Q: What does r2SCAN, intrinsic part, bands filled at 300 K give for trigonal Ba-Cd-Bi compound BaCd2Bi2 (space group P-3m1)?
A: The spin Hall conductivity in r2SCAN is 184 ħ/e S/cm and the spin Hall conductivity in r2SCAN with the spin along its own flow is 113 ħ/e S/cm.